First-principles data

[r²SCAN+rVV10 with dielectric-dependent hybrid r²SCAN band edges] ZnSnP2(100)/ZnSe(100) stack, fit 2 (remark: not checked against measurements): valence-band offset (ZnSnP2 minus ZnSe) = 0.45 eV, conduction-band offset (ZnSnP2 minus ZnSe) = -0.52 eV
[r²SCAN+rVV10 with HSE06 band edges] PbF2(110)/PbZrO3(100) stack: valence-band offset (PbF2 minus PbZrO3) = -1.61 eV
[r²SCAN+rVV10 with HSE06 band edges] BiAlO3(11-20)/SrTiO3(110) stack: valence-band offset (BiAlO3 minus SrTiO3) = -0.0347 eV
[r²SCAN+rVV10 with HSE06 band edges] hexagonal MoS2(0001)/Ba3P14(011) stack: valence-band offset (MoS2 minus Ba3P14) = 0.722 eV, conduction-band offset (MoS2 minus Ba3P14) = -0.267 eV
[r²SCAN+rVV10 with HSE06 band edges] InGaAs2(112) [zincblende (110)]/Zn2SnO4(010) [spinel (110)] stack: valence-band offset (InGaAs2 minus Zn2SnO4) = 2.21 eV, conduction-band offset (InGaAs2 minus Zn2SnO4) = -0.0446 eV
[r²SCAN+rVV10 with dielectric-dependent hybrid r²SCAN band edges] P-4m2 InGaAs2(100) [zincblende (110)] on I-42d CuGaTe2(110) (remark: not checked against measurements): valence-band offset (InGaAs2 minus CuGaTe2) = -0.26 eV, conduction-band offset (InGaAs2 minus CuGaTe2) = -0.81 eV
[r²SCAN+rVV10 with HSE06 band edges] trigonal La2O3(0001)/SnF4(001) stack: valence-band offset (La2O3 minus SnF4) = 4.72 eV, conduction-band offset (La2O3 minus SnF4) = 4.45 eV
[r²SCAN+rVV10 with HSE06 band edges] Sc2O3(100)/PbS(100) stack: valence-band offset (Sc2O3 minus PbS) = -2.68 eV, conduction-band offset (Sc2O3 minus PbS) = 2.56 eV
[r²SCAN+rVV10 with HSE06 band edges] 4H SiC(11-20)/MgTi2O5(110) stack: valence-band offset (SiC minus MgTi2O5) = 2.83 eV, conduction-band offset (SiC minus MgTi2O5) = 1.52 eV
[r²SCAN+rVV10 with HSE06 band edges] BaSb2O6(10-12)/ZnO(11-20) stack: valence-band offset (BaSb2O6 minus ZnO) = -1.66 eV, conduction-band offset (BaSb2O6 minus ZnO) = 0.682 eV
[r²SCAN+rVV10 with HSE06 band edges] Pnma GeSe(100) on P63/mmc MoTe2(0001): valence-band offset (GeSe minus MoTe2) = 0.256 eV, conduction-band offset (GeSe minus MoTe2) = 0.379 eV
[r²SCAN+rVV10 with HSE06 band edges] Fm-3m LiI(110) on Cc Cu2SnS3(010): valence-band offset (LiI minus Cu2SnS3) = -1.17 eV, conduction-band offset (LiI minus Cu2SnS3) = 3.19 eV
[r²SCAN+rVV10 with HSE06 band edges] CrSBr(001)/Ge(110) stack: valence-band offset (CrSBr minus Ge) = -1.33 eV, conduction-band offset (CrSBr minus Ge) = -0.27 eV
[r²SCAN+rVV10 with HSE06 band edges] La2Pd2O5(100)/hexagonal MoS2(0001) stack: valence-band offset (La2Pd2O5 minus MoS2) = -0.250 eV, conduction-band offset (La2Pd2O5 minus MoS2) = 1.16 eV
[r²SCAN+rVV10 with HSE06 band edges] AlInP2(100) [zincblende (110)]/RbTmS2(0001) stack, fit 3 (remark: 4f levels left out): valence-band offset (AlInP2 minus RbTmS2) = -1.30 eV, conduction-band offset (AlInP2 minus RbTmS2) = -2.30 eV
[r²SCAN+rVV10 with HSE06 band edges] R-3m Bi2Te2S(0001) on F-43m ZnS(110): valence-band offset (Bi2Te2S minus ZnS) = 1.07 eV, conduction-band offset (Bi2Te2S minus ZnS) = -2.10 eV